First-principles data

| crystal | space group | method | result |
|---|---|---|---|
| Ca2BiInS5 | Cmc21 | PBEsol | unit-cell volume (36 atoms) 816.8 Å³; volume per atom 22.69 Å³ |
| Au2SnBi2 | P21/m | HSE06 | unit-cell volume (Z = 2) 267.8 Å³ |
| ordered Sc$_{0.25}$In$_{0.25}$Al$_{0.5}$N | P$\bar{4}$m2, no. 115 | r2SCAN | unit-cell volume 100.8 Å³; number of atoms in the cell 8 |
| Ba$_3$Sr$_3$Ge$_2$S$_2$ | P$\bar{4}$m2, no. 115 | PET-OMat-S (machine-learned potential) | unit-cell volume 389.4 Å³; number of formula units Z 1 |
| ordered Ge$_{0.375}$Sn$_{0.375}$Si$_{0.25}$ | Cm, no. 8 | r2SCAN | unit-cell volume (16 atoms) 419.8 Å³ |
| LiZnVO4 | P21 | r2SCAN | unit-cell volume 176.4 Å³; number of atoms in the cell 14; volume per atom 12.60 Å³ |
| MnO | P4$_2$/mmc, no. 131 | r2SCAN | unit-cell volume 46.73 Å³; number of atoms in the cell 4; volume per atom 11.68 Å³ |
| RbTlI2 | R3m | r2SCAN | unit-cell volume (hexagonal axes, 12 atoms) 567.8 Å³; volume per atom 47.32 Å³ |
| Ta$_4$Mo | I4/m, no. 87 | r2SCAN | unit-cell volume 175.3 Å³; number of atoms in the cell 10; volume per atom 17.53 Å³ |
| Y$_3$Sc$_2$AlN$_6$ | P3m1, no. 156 | PET-OMat-S (machine-learned potential) | unit-cell volume 151.1 Å³; number of formula units Z 1; volume per atom 12.59 Å³ |
| InPbTeF | P4/nmm, no. 129 | PBEsol | unit-cell volume (8 atoms) 198.7 Å³ |
| TiO$_2$ | P2$_1$/c, no. 14 | r2SCAN+rVV10 | unit-cell volume 579.6 Å³; number of formula units Z 8 |
| UAsSb | P4/nmm | r2SCAN | unit-cell volume 149.4 Å³; number of formula units Z 2 |
| Mg2Ge3O8 | P63mc | r2SCAN | unit-cell volume 266.8 Å³; number of formula units Z 2; volume per atom 10.26 Å³ |
| Ni$_2$Mo$_3$Cl$_{14}$ | C2/m, no. 12 | r2SCAN+U+rVV10 | unit-cell volume 880.5 Å³; number of formula units Z 2 |
| In(NO$_3$)$_2$F | P$\bar{1}$, no. 2 | r2SCAN+rVV10 | unit-cell volume (10 atoms) 128.0 Å³ |